DFT results

Formula, Space group, Case, Theory, Remark, Result, experiment
PbBi₂Se₄, R3̄m, -, HSE06, -, calculated Eg (direct) 0.90 eV, band gap 0.32 eV
Zn₄MnSe₅, Cm, -, HSE06, -, calculated Eg (direct) 2.53 eV, -
RbNaSiO₃, P2₁, -, HSE06, -, calculated Eg (direct) 5.90 eV, -
Fr₂SnBi₂, Ibam, -, HSE06, -, calculated Eg (direct) 0.92 eV, -
lithium tetrafluoroborate, I4̄2m, -, HSE06, -, calculated Eg (direct) 11.71 eV, -
CsSiBO4, Pnma, -, r²SCAN0, -, calculated Eg (direct) 8.08 eV; density 4.20 g/cc, -
RhPSe, P2₁3, -, r²SCANh, -, calculated Eg (direct) 2.17 eV; density 7.23 g/cc, "density 7.26 g/cm³ (pyrite type, 298 K, ordered, X-ray density)"
LiNdS2, C2/m, -, HSE06, 4f levels left out, calculated Eg (direct) 1.88 eV, -
RbKO, R3̄m, -, r²SCAN+rVV10, -, calculated Eg (direct) 2.26 eV, -
NaLa(CO₃)₂, Pmc2₁, -, r2SCAN, -, calculated Eg (direct) 4.79 eV, -
KCuTe, P6₃/mmc, -, PBE, -, calculated Eg (direct) 0.56 eV, -
Cd₃Ti₄S₈Cl₆, P3̄, -, HSE06, -, calculated Eg (direct) 0.75 eV, -
ZnC₂H₅Cl, Pmn2₁, -, HSE06, -, calculated Eg (direct) 4.99 eV, -
CsNaSe₃, Cmc2₁, treated as non-magnetic, r²SCAN+rVV10, -, calculated Eg (direct) 1.35 eV, -
manganese carbodiimide, P6₃/mmc, -, r2SCAN, -, calculated Eg (direct) 2.25 eV, -
Cs2AgMoF6, Fm-3m, -, r²SCAN+U, -, calculated Eg (direct) 3.37 eV, -